First-principles data

With HSE, we obtain for a complex of substitutional Sb and substitutional Sn in diamond-cubic germanium (space group Fd-3m, no. 227) (remark: shallow levels aren't counted) an equilibrium charge state over the whole gap of 1 e.